Simulation summary

CoCuLuP2 (space group #119) was studied in PBEsol, where its unit cell volume (10 atoms) equals 134.6 Å³. Within r²SCAN+rVV10, InYTe3 (space group #36) is found to have a volume of the conventional unit cell (Z = 4) of 719.6 Å³ and a volume per atom of 35.98 Å³.